Computed values

| Compound | Space group | Functional | Cell volume (hexagonal axes) [Å³] | Number of atoms in the cell |
|---|---|---|---|---|
| Th3PaO8 | R-3m | r2SCAN | 520.2 | 36 |